DFT results

hexagonal ZrMoSi (P-62m) was studied in LDA, where its conventional cell volume (9 atoms) equals 145.9 Å³.

Rh2NbIn (I4/mmm) was studied in revTPSS, where its conventional cell volume equals 126.2 Å³ and its number of formula units Z equals 2.

LaRhSiH (P4/nmm) was studied in r2SCAN, where its conventional cell volume (Z = 2) equals 135.1 Å³ and its volume per atom equals 16.89 Å³.

Within optB88-vdW, trigonal Mn2SeTe (P3m1) (remark: not the ground state) is found to have a conventional cell volume of 114.0 Å³ and a number of formula units Z of 1.